Calculated properties

formula & space group & system & functional & remark & result \\
\hline
Ag$_{2}$TeS$_{3}$ & No. 9 & Cl$_\text{S}$ center, Wyckoff site 4a, (x, y, z) = (0.26, 0.46, 0.68), atomic chemical potentials minimizing the defect formation energy & r2SCAN with HSE06 band edges & - & formation energy with Fermi level at valence band top (charge +1) -0.34 eV; formation energy with Fermi level at valence band top (charge 0) 0.75 eV; formation energy with Fermi level at valence band top (charge -1) 1.99 eV \\
TiV$_{2}$NbO$_{8}$ & No. 35 & W$_\text{Nb}$ center, 1 of 4 replaced & DFT-r2SCAN & doubtful & substitution energy 1.87 eV \\
h-MgO & P63/mmc & holes & r2SCAN with spin–orbit coupling & - & Seebeck coefficient at 300 K (doping 1e+18 per cm³) 521 μV/K; Seebeck coefficient at 300 K (doping 1e+19 per cm³) 325 μV/K; Seebeck coefficient at 300 K (doping 1e+20 per cm³) 146 μV/K; Seebeck coefficient at 300 K (doping 1e+21 per cm³) 47 μV/K \\
MgLaPd$_{2}$Al & No. 119 & - & HSEsol & - & lowest optical phonon at the zone centre (negative if imaginary) 86.76 cm⁻¹ \\
CoGe$_{7}$ & No. 166 & compare: mixture & BEEF-vdW & - & formation energy in BEEF-vdW 0.020 eV per atom; spread of the formation energy over BEEF-vdW's ensemble 0.051 eV per atom; spread of the energy above the mixture of its competing phases 27 meV per atom; share of the ensemble in which it lies below the mixture of its competing phases 3 % \\
YMg$_{2}$Ni$_{2}$ & No. 139 & - & DFT-r2SCAN & - & plasma frequency 4.88 eV; rms Fermi velocity 5.14 ×10⁵ m/s; resistivity times mean free path 11.6 ×10⁻¹⁶ Ω m²; lowest plasma frequency 4.71 eV; highest plasma frequency 5.21 eV; resistivity times mean free path along best axis 10.8 ×10⁻¹⁶ Ω m² \\
Ga$_{3}$AlN$_{2}$P$_{2}$ & No. 38 & Hg$_\text{Al}$ center, 1 of 4 replaced & r2SCANh & doubtful: the k-mesh, or the interpolation on it, may be too coarse & net spin moment of the cell 0.250 μB; largest spin moment on one atom 0.041 μB \\
TlPuV$_{2}$O$_{8}$ & No. 12 & - & r2SCAN+U & - & energy above hull 67 meV/atom; density 5.21 g/cm³ \\
wolframite-type scandium tantalate & - & temperature: 300 & Boltzmann equation in r2SCAN & - & mean lattice thermal conductivity in r2SCAN at 300 K 9.45 W/(m K); lattice thermal conductivity in its worst direction at 300 K by the Boltzmann equation in r2SCAN 6.75 W/(m K); ratio of the best direction's lattice thermal conductivity to the worst's at 300 K by the Boltzmann equation in r2SCAN 1.76; mean width of the phonons, as a share of their frequency, at 300 K by the Boltzmann equation in r2SCAN 1.58 %; share of the lattice thermal conductivity that is tunnelling between modes at 300 K by the Boltzmann equation in r2SCAN 4.09 % \\
Pd$_{3}$Ag$_{2}$As$_{2}$ & No. 12 & - & DFT-r2SCAN & - & colour CIELAB (L*) 78; colour CIELAB (a*) 2; colour CIELAB (b*) 7; colour CIELAB (C*) 7 \\
RbAgZn$_{2}$Cl$_{6}$ & No. 15 & - & r2SCAN+rVV10 & - & field gradient Vzz (Rb) 2.08 ×10²¹ V/m²; field gradient's asymmetry (Rb) 0.67; quadrupole coupling size (Rb) 6.72 MHz; highest NQR line (Rb) 3.60 MHz; field gradient Vzz (Ag) -13.5 ×10²¹ V/m²; field gradient's asymmetry (Ag) 0.15 \\
LaYIn & P63/mmc & - & DFT-r2SCAN & - & wavelength (dip in reflectance) 740 nm; reflectance (dip in reflectance) 50 % \\
Y$_{3}$Ni$_{6}$Zn$_{2}$ & No. 229 & - & DFT-r2SCAN & - & bulk modulus 110 GPa \\
stannite-type copper manganese tin selenide & - & v$_\text{Mn}^{×}$ center, Mn-rich regime & DFT-r2SCAN & - & unrelaxed formation energy 2.26 eV \\
K$_{3}$ScSb$_{2}$O$_{6}$ & No. 164 & - & DFT-HSE06 & - & calculated least direct gap 4.09 eV; calculated band gap with spin-orbit coupling 3.69 eV; calculated least direct gap with spin-orbit coupling 4.03 eV \\
Zr4AlSi & I422 & - & DFT-r2SCAN & - & adsorption energy of H by r2SCAN -1.26 eV \\